Calculated properties

Ba4AlSb4 (space group P42/nmc) by r2SCAN+rVV10 → formation energy relative to the convex hull 53 meV per atom, cohesive energy E_c 3.75 eV atom⁻¹, N(E_F) 0.68 per eV per atom, γ_bare 14.40 mJ/(mol K²), density 4.96 g cm⁻³, formation energy per atom including spin-orbit coupling -1.111 eV atom⁻¹